Computed values

Compound & Space group & System & Method & Remark & Result \\
\hline
MgMn2Se4 & Fd-3m & - & r2SCAN & - & elastic stiffness constant C11 62.8 GPa; elastic stiffness constant C12 60.5 GPa; elastic stiffness constant C44 29.0 GPa \\
NbW2 & Fd-3m & - & PET-OMAD-S (machine-learned potential) & - & Voigt–Reuss–Hill shear modulus 87.91 GPa; VRH Young's modulus 235.7 GPa; C11 345.2 GPa; C12 197.2 GPa; C44 98.60 GPa; Poisson's ratio νH in the Hill approximation 0.341 \\
orthorhombic La4TiSn8 & #25 & - & r2SCAN & - & average volume per atom 29.2 Å^3/atom \\
hexagonal HfPtAl & #194 & on the lattice of TiPtAl & SevenNet-0 (machine-learned potential) & - & min. optical phonon freq. at Γ (imag. as negative) 61.30 1/cm \\
c-HfO2 & - & (111) face & r2SCAN & - & specific surface energy 1.10 J m-2 \\
rhombohedral Y2Cu2Se & #166 & - & r2SCAN & - & CIE 1976 lightness 66; redness (a*) 28; CIELAB b* 15; CIE 1976 a,b chroma 32 \\
tetragonal BaMg2PtZn & #107 & - & r2SCAN & metallic, and in good metals electrons carry most of the heat & ratio of bulk to shear moduli (K/G) 2.43; longitudinal speed of sound 3.41 km/s; transverse acoustic velocity 1.76 km/s; mean sound velocity vm 1.97 km/s; T_Debye 203 K; glass limit of κ_lat 0.46 W/m·K \\
Ba3(BO3)As & P63/mmc & - & r2SCAN & - & effective mass of conduction electrons within the a–b plane 1.8 mₑ; electron effective mass along the c axis 0.61 mₑ \\
cubic Na8Al6Si6O25 & #195 & - & HSE06 & - & formation energy from the elements -2.73 eV atom⁻¹ \\
Mn2HfSe4 & C2/m & - & r2SCAN+rVV10 & - & theoretical density 6.54 g/cc; decomposition energy (negative if stable) 63 meV per atom; cohesive energy of the solid 4.62 eV atom⁻¹ \\
tetragonal CrRh4 & #87 & - & WC & - & N(E) within ~0.2 eV of EF 1.054 states/eV per atom; spin polarisation near the Fermi level 19.45 %; largest atomic spin magnetic moment 1.967 μB \\
orthorhombic ZrCuAl & #44 & - & r2SCAN & - & volume-specific absorption cross-section σ_abs/V of a small sphere in H₂O (400–700 nm) 17 μm²/μm³; volume-specific absorption cross-section σ_abs/V of a small sphere in H₂O (700–1350 nm) 6.5 μm²/μm³ \\